crystal; space group; case; method; remark; result
K5PoO6; C2/m, #12; -; DFT (r2SCAN); -; computed energy gap E_g in the insulating spin channel 2.16 eV
DyCuGe; P63mc; -; DFT (r2SCAN); -; energy of the highest-frequency phonon mode 30 meV
anti-Th3P4-type Nd4Sb3; -; -; r2SCAN+rVV10; -; "R at λ = 450 nm 38 %; R at λ = 550 nm 34 %; R at λ = 633 nm 37 %; R at λ = 650 nm 38 %"
Cu2CdSiTeS3(1 1 0) slab; Cm, #8; outermost layer half a plane of Cd, subsurface Te, from the bulk band edges; hybrid DFT (HSE06); -; surface electron affinity (EA) 3.34 eV
hexagonal-diamond Ge; P6_3/mmc, #194; [0001], [11-20] shear strain component = +1.5%; DFT (r2SCAN); -; lowest optical phonon frequency at Γ (imaginary shown as negative) 58.47 1/cm
Pd2O3; P2/m, #10; -; DFT (r2SCAN); -; cell volume per atom 11.2 A^3/atom
Bi2OSe2; P4/nmm; (102) surface, ending in Se over Se and O, from the bulk band edges; hybrid DFT (HSE06); -; surface ionization potential (IP) 6.01 eV
m-HfO2; -; S–Sc complex (S_{O}–Sc_{Hf}); PBE0; "the host may rearrange around S_O–Sc_Hf(+7); S_O–Sc_Hf(+7) may not be converged; S_O(+8) may not be converged; a level of S_O–Sc_Hf may be missing"; E_b (isolated defects minus complex) for S_{O}[8+] + Sc_{Hf}[-] → (S_{O}–Sc_{Hf})[7+] 2.38 eV